compound  space group  theory  unit-cell volume (hexagonal axes, 30 atoms) [Å³]  volume per atom [Å³]
rhombohedral WZnCdMgO6  R3  GGA-PBEsol  335.6  11.19